Calculated properties

compound, functional, ΔE vs. initial structure [eV]
"ZrO2: monoclinic ZrO2 with 1 H added, in charge state +1, structure b52e6f", PBEsol, -0.54
"Si: the Si(001) surface with 1 C, 1 Ge and 1 H added, structure ce3a70", DFT-r2SCAN, -0.40
"WS2: monolayer WS2 with 3 S removed, structure 4a26b2", PBEsol, -0.29
"SiO2: α-quartz with 1 O and 1 P added, and 1 Si removed, in charge state +1, structure b6f002", DFT-r2SCAN, -2.80
"InP: InP with 1 P, 1 Si, 1 Zn and 1 H added, and 2 In removed, structure 8780cf", PBEsol, -2.97
"HfO2: monoclinic HfO2 with 1 O and 1 H added, in charge state +1, structure fcb99f", DFT-r2SCAN, 0.02
"MoS2: monolayer MoS2 with 1 C and 1 H added, and 3 S removed, structure c5ec5d", PBEsol, -0.07
"AlN: AlN with 1 C added, and 1 Al and 2 N removed, in charge state +1, structure 484eae", PBEsol, -3.89
"GaN: the GaN(10−10) surface with 4 Mg added and 3 Ga removed, structure 040ab9", DFT-r2SCAN, -1.41
"Ru: the Ru(0001) surface with 1 C, 1 Ru and 3 H added, structure 7003ca", PBEsol, -0.06
"Ge: the Ge(001) surface with 1 Cl, 1 Ge, 1 S and 2 H added, structure 9dbd83", DFT-r2SCAN, -0.12
"Cu: the Cu(111) surface with 1 O and 1 Si added, structure 2f30c5", DFT-r2SCAN, 0.01